DFT results

With r²SCAN+rVV10, we obtain for KAgS [#62] an electron density of states mass of 1.2 m_e, an effective density of conduction states at 300 K of 3.2e+19 per cm³, a distance to the next conduction band of 0.14 eV, a hole mass of 1.1 m_e, a hole density of states mass of 5.1 m_e and an effective density of valence states at 300 K of 2.9e+20 per cm³.

Calculations on PbSn2Se3 [P-3m1] with GGA-PBEsol yield a shear modulus (Hill average) of 31.59 GPa, a Young's modulus (Hill average) of 79.53 GPa, an elastic constant C11 of 95.43 GPa, an elastic constant C12 of 26.83 GPa, an elastic constant C13 of 42.62 GPa and an elastic constant C33 of 79.19 GPa.